First-principles data

Crystal; Space group; Method; Result
SnP2S6; R3, #146; DFT (PBEsol); "cell volume (hexagonal axes) 619.6 Å³; number of formula units Z 3; volume per atom 22.95 Å³"
intermetallic Hf5Re3Hg3; P4/nmm, #129; DFT (r2SCAN); unit cell volume (Z = 2) 423.3 Å³
HInO2; Pmn21; PET-OMAD-S (machine-learned potential); volume of the conventional unit cell (8 atoms) 79.49 Å³
intermetallic CaLu3; P-6m2, #187; r2SCAN-L; "cell volume V (Z = 1) 125.3 Å³; volume per atom 31.32 Å³"